Within MACE-MPA-0 (machine-learned potential), In$_3$GaP$_2$Sb$_2$ in C2 is found to have a unit-cell volume of 466.1 Å³ and a number of formula units Z of 2.

Within SevenNet-l3i5 (machine-learned potential), ordered Ge$_{0.25}$Si$_{0.75}$ in P3m1 is found to have a unit-cell volume (4 atoms) of 84.94 Å³ and a volume per atom of 21.24 Å³.

Within rigid-ion Morse (force field), Sn$_3$GeO$_8$ in C2/m is found to have a volume of the unit cell of 270.7 Å³ and a number of formula units Z of 2.

Within DFT (r2SCAN), LiPd in Pnma is found to have a cell volume of 110.0 Å³ and a number of atoms in the cell of 8.

ordered Ge$_{0.5}$Si$_{2.5}$N$_4$ in I-4 was studied in SevenNet-l3i5+D3(BJ) (machine-learned potential), where its unit-cell volume (28 atoms) equals 275.7 Å³.

AuGe in P6$_3$/mmc was studied in vdW-DF3-opt1, where its volume of the conventional unit cell (Z = 2) equals 78.59 Å³.

Within DFT (r2SCAN), Nb$_3$In in Pm-3n is found to have a cell volume V (Z = 2) of 149.4 Å³ and a volume per atom of 18.68 Å³.

MgAl$_2$SiN$_4$ in Pmn2$_1$ was studied in DFT (r2SCAN), where its unit cell volume equals 168.0 Å³, its number of formula units Z equals 2 and its volume per atom equals 10.50 Å³.

LaPd$_2$Al in R-3m was studied in MS2, where its volume of the unit cell (hexagonal axes) equals 245.9 Å³ and its number of formula units Z equals 3.

W$_2$Mo$_3$Si$_3$ in Ibam was studied in DFT (r2SCAN), where its unit cell volume (Z = 4) equals 455.4 Å³ and its volume per atom equals 14.23 Å³.

Within DFT (PBEsol), Ni$_4$SiHf$_3$ in Pm is found to have a volume of the conventional unit cell (8 atoms) of 116.8 Å³ and a volume per atom of 14.60 Å³.

GaN in P63/mmc was studied in CHGNet 0.3.0 (machine-learned potential), where its volume of the conventional unit cell (4 atoms) equals 39.69 Å³.